| formula | space group | case | method | remark | result | measured |
|---|---|---|---|---|---|---|
| Cu3Co4ZrO12 | Immm | - | r2SCAN+U | - | mean Bader effective charge QB of Cu 1.26 e; mean Bader effective charge QB of Co 1.57 e; mean Bader effective charge QB of Zr 2.65 e; mean Bader effective charge QB of O -1.06 e | - |
| K4ScPu3Te8 | No. 166 | - | r2SCAN+rVV10 | - | effective mass of electrons 11.00 m_e | - |
| ScSb2 | No. 62 | - | r2SCAN meta-GGA | - | reflectivity (450 nm) 57 %; reflectivity (550 nm) 57 %; reflectivity (633 nm) 54 %; reflectivity (650 nm) 54 % | - |
| amorphous zinc magnesium indium gallium oxide (Zn0.31Mg0.3In0.29Ga0.1O1.195) | - | - | r2SCAN+rVV10 | a learned potential made the glass | phonon heat capacity Cv(100 K) in the harmonic approximation 0.206 kJ/(kg K); phonon heat capacity Cv(150 K) in the harmonic approximation 0.310 kJ/(kg K); phonon heat capacity Cv(200 K) in the harmonic approximation 0.391 kJ/(kg K); phonon heat capacity Cv(250 K) in the harmonic approximation 0.450 kJ/(kg K); phonon heat capacity Cv(300 K) in the harmonic approximation 0.491 kJ/(kg K); phonon heat capacity Cv(400 K) in the harmonic approximation 0.543 kJ/(kg K) | - |
| SnP2Se3S3 | No. 146 | - | r2SCAN+rVV10 and r2SCAN | - | maximum squared thickness-shear coupling factor 0.5 %; maximum e31,f 0.16 C/m2; largest energy harvesting figure of merit e31,f²/ε 0.23 GPa | - |
| Zr4NbTe4 | No. 87 | - | r2SCAN meta-GGA | - | width of the hyperbolic region 0.00 eV; average imaginary part of the interband relative permittivity (800–2500 nm) 32 | - |
| Cu3VTe3S | R3m | V vacancy | r2SCAN with HSE06 band edges | - | unpaired-electron count n_unp at a net charge of -1 2; unpaired-electron count n_unp at a net charge of -2 1 | - |
| HfSiO4 | No. 216 | - | GLLB-SC | - | calculated energy band gap 9.5 eV | HfSiO4 (amorphous): band gap 6.0 eV |
| Ac2HgO4 | No. 12 | - | HSE06 hybrid DFT | - | calculated min. direct gap 3.78 eV; calculated band gap with SOC 3.46 eV; calculated direct gap Eg,dir with spin-orbit coupling included 3.70 eV | - |
| Sc2Ta4In3C3 | No. 15 | - | r2SCAN meta-GGA | - | D(EF) with spin-orbit interaction 0.40 per eV per atom | - |
| Pd | Fm-3m | Ta substituting for Pd, 1.85% Ta | r2SCAN meta-GGA | - | a-axis lattice constant 3.910 Å; average nearest-neighbor distance at the 12-coordinate dopant site 2.729 Å; change in cell volume per atom 0.095 % | - |
| ordered Hf0.5Ti0.5O2 | No. 65 | conduction-band electrons | HSE06 + spin-orbit coupling | - | Seebeck coefficient at 900 K and a carrier concentration of 1e+18 cm⁻³ -797 μV K⁻¹; Seebeck coefficient at 900 K and a carrier concentration of 1e+19 cm⁻³ -598 μV K⁻¹; Seebeck coefficient at 900 K and a carrier concentration of 1e+20 cm⁻³ -402 μV K⁻¹; Seebeck coefficient at 900 K and a carrier concentration of 1e+21 cm⁻³ -213 μV K⁻¹ | - |